Simulation summary

Q: What does DFT (PBEsol) give for SnTe5 in P2/m?
A: The unit-cell volume is 187.0 Å³ and the number of formula units Z is 1.

Task: estimate the r2SCANh result for Ag₂₄TaO₄(PO₄)₇ in I23.
Answer: unit-cell volume (128 atoms) 1764 Å³

Q: What does MS2 give for clinopyroxene calcium magnesium disilicate?
A: The unit-cell volume is 438.4 Å³ and the number of atoms in the cell is 40.

Task: estimate the r2SCAN meta-GGA result for K₄Mg₃AlTe₄SCl₃ in P1.
Answer: unit-cell volume 516.5 Å³, number of atoms in the cell 16 and volume per atom 32.28 Å³

Task: estimate the r2SCAN meta-GGA result for Ca2Rh2Si in C2/c.
Answer: unit-cell volume (Z = 4) 402.0 Å³ and volume per atom 20.10 Å³

Task: estimate the DFT (PBEsol) result for PtPdGeSi in Pmc2₁.
Answer: unit-cell volume (Z = 2) 122.9 Å³

Q: What does OFR2 give for SrMg₃Ag₂ in P6/mmm?
A: The unit-cell volume is 140.6 Å³ and the number of formula units Z is 1.

Q: What does DFT (PBEsol) give for VIr2Se6 in C2/m?
A: The unit-cell volume is 343.3 Å³, the number of formula units Z is 2 and the volume per atom is 19.07 Å³.

Task: estimate the AM05 result for caesium hexafluoroosmate(V) in R3̄.
Answer: unit-cell volume (hexagonal axes) 475.1 Å³, number of atoms in the cell 24 and volume per atom 19.80 Å³

Q: What does r2SCAN meta-GGA give for Fe₅Si₂B in I4/mcm?
A: The unit-cell volume is 335.7 Å³ and the number of formula units Z is 4.

Task: estimate the DFT (PBEsol) result for BaSrCa₂O₂S₂ in P3m1.
Answer: unit-cell volume (8 atoms) 190.9 Å³

Task: estimate the HSEsol result for YScCl₃ in C2/m.
Answer: unit-cell volume (20 atoms) 466.2 Å³

Task: estimate the r2SCAN meta-GGA result for CuAsSe₄ in C2/c.
Answer: unit-cell volume (Z = 4) 628.0 Å³

Task: estimate the r2SCAN+rVV10 result for ScHfNi in Pnma.
Answer: unit-cell volume 219.3 Å³ and number of atoms in the cell 12

Q: What does optB86b-vdW give for alpha-iron(II) orthosilicate?
A: The unit-cell volume is 298.2 Å³ and the number of formula units Z is 4.

Task: estimate the r2SCAN+SOC result for ScTi₂InC in P4/mmm.
Answer: unit-cell volume (5 atoms) 81.20 Å³ and volume per atom 16.24 Å³

Q: What does r2SCAN meta-GGA give for Rb₂TeBr₄ in I4/mmm?
A: The unit-cell volume (Z = 2) is 554.9 Å³ and the volume per atom is 39.63 Å³.

Q: What does PET-MAD-S 1.6 (machine-learned potential) give for KAgCaSeS in P-1?
A: The unit-cell volume is 302.6 Å³ and the number of formula units Z is 2.

Task: estimate the HSE06 hybrid DFT result for ZrTi₃N₂S₂ in P3m1.
Answer: unit-cell volume 101.0 Å³ and number of formula units Z 1

Q: What does MACE-MPA-0 (machine-learned potential) give for Ba₂WTeO₈ in I4̄?
A: The unit-cell volume is 426.0 Å³, the number of atoms in the cell is 24 and the volume per atom is 17.75 Å³.

Q: What does DFT (PBEsol) give for SnGe in Cm (remark: doubtful: it relaxed to a cell whose proportions differ from the given one's by over 8%)?
A: The unit-cell volume is 342.6 Å³, the number of formula units Z is 6 and the volume per atom is 28.55 Å³.

Q: What does HSE12 give for Mg₂ScPd₂ in C2/m?
A: The unit-cell volume is 176.8 Å³, the number of formula units Z is 2 and the volume per atom is 17.68 Å³.

Task: estimate the HSE06 hybrid DFT result for InGa₄Sb₅ in R3m.
Answer: unit-cell volume (hexagonal axes) 904.0 Å³ and number of atoms in the cell 30

Q: What does GFN1-xTB (tight binding) give for Cu₇Te in Fm3̄m?
A: The unit-cell volume is 466.5 Å³, the number of formula units Z is 4 and the volume per atom is 14.58 Å³.

Task: estimate the r2SCAN+U result for RbCuCoF₆ in Cc.
Answer: unit-cell volume (36 atoms) 536.0 Å³

Task: estimate the DFT (PBEsol) result for Sr₂PtH₄ in I4/mmm.
Answer: unit-cell volume (14 atoms) 217.6 Å³

Task: estimate the MS-B86bl result for NbNi in P4/nmm.
Answer: unit-cell volume 57.21 Å³ and number of atoms in the cell 4

Task: estimate the MS2 result for TaVO₅ in P2/m.
Answer: unit-cell volume 156.9 Å³ and number of formula units Z 2

Q: What does PBE+D3(BJ) give for ScInSe₃ in P3m1?
A: The unit-cell volume (Z = 1) is 130.3 Å³.

Q: What does r2SCAN+rVV10 give for SrCaMgP2 in Cmc21?
A: The unit-cell volume is 492.4 Å³ and the number of formula units Z is 4.

Task: estimate the DFT (PBE) result for Hg₂SSe in P3m1.
Answer: unit-cell volume 347.1 Å³ and number of atoms in the cell 12

Q: What does r2SCAN meta-GGA give for Sc₂Zr₂Cu in I4/mmm?
A: The unit-cell volume is 210.0 Å³ and the number of atoms in the cell is 10.